Calculated properties

We ran r2SCAN+rVV10 on C13H18N4S (space group P-1) and found that its conduction-band density-of-states effective mass is 16 m_0, its effective density of states for electrons at T = 300 K is 1.6e+21 cm^-3, its spacing of the two lowest CBs is 0.00 eV, its effective hole mass is 22 m_0, its density of states effective mass of holes is 15 m_0 and its NV (300 K) is 1.5e+21 cm^-3. When Ca3Al2Si3O12 (space group Ia-3d) is calculated with r2SCAN meta-GGA, the conduction-band density-of-states effective mass is 0.62 m_0, the effective density of states for electrons at T = 300 K is 1.2e+19 cm^-3, the spacing of the two lowest CBs is 0.34 eV, the effective hole mass is 6.9 m_0, the density of states effective mass of holes is 11 m_0 and the NV (300 K) is 8.8e+20 cm^-3. We ran r2SCAN meta-GGA on LiBa2Si3 (space group Fddd) and found that its conduction-band density-of-states effective mass is 1.7 m_0, its effective density of states for electrons at T = 300 K is 5.8e+19 cm^-3, its spacing of the two lowest CBs is 0.00 eV, its effective hole mass is 2.1 m_0, its density of states effective mass of holes is 2.3 m_0 and its NV (300 K) is 8.9e+19 cm^-3. When NaSr2PuTe4 (space group P2/m) is calculated with r2SCAN+rVV10, the conduction-band density-of-states effective mass is 12 m_0, the effective density of states for electrons at T = 300 K is 1.1e+21 cm^-3, the ΔE to next CB (same spin) is 0.07 eV, the effective hole mass is 0.62 m_0, the density of states effective mass of holes is 0.67 m_0 and the NV (300 K) is 1.4e+19 cm^-3. We ran r2SCAN meta-GGA on Ca2NpS4 (space group Pbam) and found that its conduction-band density-of-states effective mass is 7.1 m_0, its effective density of states for electrons at T = 300 K is 4.8e+20 cm^-3, its ΔE to next CB (same spin) is 0.00 eV, its ΔE from CBM to opposite-spin CBM is 0.91 eV, its effective hole mass is 2.1 m_0 and its density of states effective mass of holes is 1.9 m_0. When Cm2SCl4 (space group C2/c) is calculated with r2SCAN meta-GGA, the conduction-band density-of-states effective mass is 31 m_0, the effective density of states for electrons at T = 300 K is 4.4e+21 cm^-3, the ΔE to next CB (same spin) is 0.00 eV, the effective hole mass is 3.9 m_0, the density of states effective mass of holes is 5.7 m_0 and the NV (300 K) is 3.4e+20 cm^-3. When Ag2PbCl4 (space group C2/m) is calculated with r2SCAN+rVV10, the conduction-band density-of-states effective mass is 1.3 m_0, the effective density of states for electrons at T = 300 K is 3.8e+19 cm^-3, the spacing of the two lowest CBs is 0.26 eV, the effective hole mass is 1.7 m_0, the density of states effective mass of holes is 2.0 m_0 and the NV (300 K) is 7.2e+19 cm^-3. When Cs2TlSb (space group P21/m) is calculated with r2SCAN+rVV10, the conduction-band density-of-states effective mass is 1.4 m_0, the effective density of states for electrons at T = 300 K is 4.3e+19 cm^-3, the spacing of the two lowest CBs is 0.31 eV, the effective hole mass is 1.3 m_0, the density of states effective mass of holes is 2.2 m_0 and the NV (300 K) is 8.4e+19 cm^-3. We ran r2SCAN meta-GGA on Au7P10I (space group P-31m) and found that its conduction-band density-of-states effective mass is 0.53 m_0, its effective density of states for electrons at T = 300 K is 9.7e+18 cm^-3, its spacing of the two lowest CBs is 1.13 eV, its effective hole mass is 0.67 m_0, its density of states effective mass of holes is 3.3 m_0 and its NV (300 K) is 1.5e+20 cm^-3. We ran r2SCAN meta-GGA on LuAcS3 (space group Cmcm) and found that its conduction-band density-of-states effective mass is 0.51 m_0, its effective density of states for electrons at T = 300 K is 9.1e+18 cm^-3, its spacing of the two lowest CBs is 0.78 eV, its effective hole mass is 0.63 m_0, its density of states effective mass of holes is 0.73 m_0 and its NV (300 K) is 1.6e+19 cm^-3. We ran r2SCAN+rVV10 on Cs2PuBr2Cl4 (space group I4/mmm) and found that its conduction-band density-of-states effective mass is 16 m_0, its effective density of states for electrons at T = 300 K is 1.6e+21 cm^-3, its ΔE to next CB (same spin) is 0.00 eV, its density of states effective mass of holes is 25 m_0, its NV (300 K) is 3.2e+21 cm^-3 and its ΔE to next VB (same spin) is 0.45 eV. We ran r2SCAN meta-GGA on FrAg3F6 (space group P1) and found that its conduction-band density-of-states effective mass is 4.6 m_0, its effective density of states for electrons at T = 300 K is 2.5e+20 cm^-3, its ΔE to next CB (same spin) is 0.01 eV, its effective hole mass is 3.1 m_0, its density of states effective mass of holes is 4.1 m_0 and its NV (300 K) is 2.1e+20 cm^-3. When NaCaCeCl6 (space group P-31c) is calculated with r2SCAN+U, the conduction-band density-of-states effective mass is 37 m_0, the effective density of states for electrons at T = 300 K is 5.7e+21 cm^-3, the ΔE to next CB (same spin) is 0.00 eV, the ΔE from CBM to opposite-spin CBM is 0.81 eV, the density of states effective mass of holes is 28 m_0 and the NV (300 K) is 3.6e+21 cm^-3. When Sr2CoN2 (space group C2/m) is calculated with r2SCAN meta-GGA, the conduction-band density-of-states effective mass is 1.6 m_0, the effective density of states for electrons at T = 300 K is 4.9e+19 cm^-3, the ΔE to next CB (same spin) is 0.23 eV, the effective hole mass is 4.5 m_0, the density of states effective mass of holes is 6.4 m_0 and the NV (300 K) is 4.1e+20 cm^-3. When Na3Ca2PaO6 (space group C2/m) is calculated with r2SCAN meta-GGA, the conduction-band density-of-states effective mass is 20 m_0, the effective density of states for electrons at T = 300 K is 2.2e+21 cm^-3, the spacing of the two lowest CBs is 0.56 eV, the effective hole mass is 4.1 m_0, the density of states effective mass of holes is 6.5 m_0 and the NV (300 K) is 4.2e+20 cm^-3. When KCuCl4 (space group P21/c) is calculated with r2SCAN+rVV10, the conduction-band density-of-states effective mass is 8.9 m_0, the effective density of states for electrons at T = 300 K is 6.6e+20 cm^-3, the spacing of the two lowest CBs is 0.00 eV, the effective hole mass is 8.4 m_0, the density of states effective mass of holes is 16 m_0 and the NV (300 K) is 1.6e+21 cm^-3. We ran r2SCAN meta-GGA on Ca4Cu5O10 (space group Cmme) and found that its conduction-band density-of-states effective mass is 3.4 m_0, its effective density of states for electrons at T = 300 K is 1.6e+20 cm^-3, its ΔE to next CB (same spin) is 0.00 eV, its effective hole mass is 3.3 m_0, its density of states effective mass of holes is 7.8 m_0 and its NV (300 K) is 5.4e+20 cm^-3. We ran r2SCAN+rVV10 on AgUBr6 (space group P-31m) and found that its conduction-band density-of-states effective mass is 8.2 m_0, its effective density of states for electrons at T = 300 K is 5.9e+20 cm^-3, its ΔE to next CB (same spin) is 0.00 eV, its ΔE from CBM to opposite-spin CBM is 0.39 eV, its effective hole mass is 2.0 m_0 and its density of states effective mass of holes is 4.5 m_0. When Ag2MnPdCl6 (space group R3) is calculated with r2SCAN+U, the conduction-band density-of-states effective mass is 3.5 m_0, the effective density of states for electrons at T = 300 K is 1.7e+20 cm^-3, the ΔE to next CB (same spin) is 0.27 eV, the ΔE from CBM to opposite-spin CBM is 2.34 eV, the effective hole mass is 3.3 m_0 and the density of states effective mass of holes is 4.1 m_0. When Cs2H2F (space group C2/m) is calculated with r2SCAN+rVV10, the conduction-band density-of-states effective mass is 0.60 m_0, the effective density of states for electrons at T = 300 K is 1.2e+19 cm^-3, the spacing of the two lowest CBs is 1.23 eV, the effective hole mass is 3.4 m_0, the density of states effective mass of holes is 5.6 m_0 and the NV (300 K) is 3.3e+20 cm^-3. We ran r2SCAN meta-GGA on YIrF7 (space group P21/c) and found that its conduction-band density-of-states effective mass is 32 m_0, its effective density of states for electrons at T = 300 K is 4.4e+21 cm^-3, its ΔE to next CB (same spin) is 0.00 eV, its effective hole mass is 44 m_0, its density of states effective mass of holes is 29 m_0 and its NV (300 K) is 4e+21 cm^-3. We ran r2SCAN+U+rVV10 on NiSn2F6 (space group P-3) and found that its conduction-band density-of-states effective mass is 5.4 m_0, its effective density of states for electrons at T = 300 K is 3.2e+20 cm^-3, its ΔE to next CB (same spin) is 0.05 eV, its effective hole mass is 4.8 m_0, its density of states effective mass of holes is 9.3 m_0 and its NV (300 K) is 7.1e+20 cm^-3. When cotunnite (PbCl2) (space group Pnma) is calculated with r2SCAN+rVV10, the conduction-band density-of-states effective mass is 0.88 m_0, the effective density of states for electrons at T = 300 K is 2.1e+19 cm^-3, the spacing of the two lowest CBs is 0.28 eV, the effective hole mass is 0.89 m_0, the density of states effective mass of holes is 1.4 m_0 and the NV (300 K) is 4.3e+19 cm^-3. We ran r2SCAN+rVV10 on C12H5Cl5 (space group P-1) and found that its conduction-band density-of-states effective mass is 3.6 m_0, its effective density of states for electrons at T = 300 K is 1.7e+20 cm^-3, its spacing of the two lowest CBs is 0.11 eV, its effective hole mass is 5.1 m_0, its density of states effective mass of holes is 6.3 m_0 and its NV (300 K) is 4e+20 cm^-3. When InGaSnF6 (space group P3m1) is calculated with r2SCAN+rVV10, the conduction-band density-of-states effective mass is 1.1 m_0, the effective density of states for electrons at T = 300 K is 2.8e+19 cm^-3, the spacing of the two lowest CBs is 1.26 eV, the effective hole mass is 4.2 m_0, the density of states effective mass of holes is 7.0 m_0 and the NV (300 K) is 4.6e+20 cm^-3. We ran r2SCAN+rVV10 on Mg2TeS (space group R3m) and found that its conduction-band density-of-states effective mass is 0.26 m_0, its effective density of states for electrons at T = 300 K is 3.4e+18 cm^-3, its spacing of the two lowest CBs is 2.33 eV, its effective hole mass is 0.95 m_0, its density of states effective mass of holes is 2.7 m_0 and its NV (300 K) is 1.1e+20 cm^-3. We ran r2SCAN meta-GGA on CuTcF7 (space group C2/c) and found that its conduction-band density-of-states effective mass is 21 m_0, its effective density of states for electrons at T = 300 K is 2.4e+21 cm^-3, its ΔE to next CB (same spin) is 0.78 eV, its effective hole mass is 6.5 m_0, its density of states effective mass of holes is 8.5 m_0 and its NV (300 K) is 6.3e+20 cm^-3. We ran r2SCAN+U+rVV10 on Cs6Mn3Cl14 (space group P3) and found that its conduction-band density-of-states effective mass is 18 m_0, its effective density of states for electrons at T = 300 K is 1.8e+21 cm^-3, its ΔE to next CB (same spin) is 0.00 eV, its ΔE from CBM to opposite-spin CBM is 1.76 eV, its effective hole mass is 30 m_0 and its density of states effective mass of holes is 11 m_0. We ran r2SCAN+rVV10 on SrCaZnAs2 (space group Cmc21) and found that its conduction-band density-of-states effective mass is 0.47 m_0, its effective density of states for electrons at T = 300 K is 8e+18 cm^-3, its spacing of the two lowest CBs is 0.76 eV, its effective hole mass is 0.51 m_0, its density of states effective mass of holes is 0.94 m_0 and its NV (300 K) is 2.3e+19 cm^-3. We ran r2SCAN meta-GGA on chlorargyrite (AgCl) and found that its conduction-band density-of-states effective mass is 0.29 m_0, its effective density of states for electrons at T = 300 K is 3.9e+18 cm^-3, its effective hole mass is 0.85 m_0, its density of states effective mass of holes is 6.6 m_0, its NV (300 K) is 4.3e+20 cm^-3 and its splitting of the top two valence bands is 0.00 eV. We ran r2SCAN+rVV10 on Na3Pb2PaSe6 (space group C2/m) and found that its conduction-band density-of-states effective mass is 25 m_0, its effective density of states for electrons at T = 300 K is 3.1e+21 cm^-3, its spacing of the two lowest CBs is 0.12 eV, its effective hole mass is 0.67 m_0, its density of states effective mass of holes is 1.5 m_0 and its NV (300 K) is 4.8e+19 cm^-3. When C30H28S2 (space group P-1) is calculated with r2SCAN+rVV10, the conduction-band density-of-states effective mass is 6.7 m_0, the effective density of states for electrons at T = 300 K is 4.4e+20 cm^-3, the spacing of the two lowest CBs is 0.02 eV, the effective hole mass is 3.2 m_0, the density of states effective mass of holes is 5.1 m_0 and the NV (300 K) is 2.9e+20 cm^-3.